First-principles data

Compound & Space group & Method & Result \\
\hline
tetragonal Al$_6$ZnAs$_4$Se$_4$ & I$\bar{4}$m2 & r2SCAN+rVV10 & cell volume V 1404 Å³; number of formula units Z 4; volume per atom 23.40 Å³ \\
orthorhombic PtFe$_2$Zr$_6$ & Immm & DFT-r2SCAN & cell volume V (36 atoms) 697.3 Å³ \\